- FeKO6Pb2 (space group R3, #146): r2SCAN+rVV10 (remark: not the ground state) volume of the conventional unit cell (hexagonal axes) 430.0 Å³, number of formula units Z 3
- HgPb3Se4 (space group R-3m, #166): GFN1-xTB (tight binding) conventional cell volume (hexagonal axes, Z = 3) 605.1 Å³
- ordered Mg0.5Cd2.5Zn2Sn (space group I4/mmm, #139): PET-OMAD-S (machine-learned potential) unit cell volume 471.7 Å³, number of atoms in the cell 24
- Ba4Bi3LiO11 (space group Amm2, #38): r2SCAN+rVV10 cell volume V (38 atoms) 635.7 Å³
- In4SSe3 (space group P3m1, #156): LDA volume of the unit cell 219.2 Å³, number of formula units Z 1, volume per atom 27.40 Å³
- Li2MgS2 (space group P-3m1, #164): HSE unit cell volume (5 atoms) 79.80 Å³, volume per atom 15.96 Å³
- GeSi3C3Sn (space group P3m1): PET-OMat-S (machine-learned potential) cell volume V 113.8 Å³, number of formula units Z 1
- AgCoCuSn (space group R3m, #160): PET-OMat-S (machine-learned potential) cell volume (hexagonal axes, 24 atoms) 377.6 Å³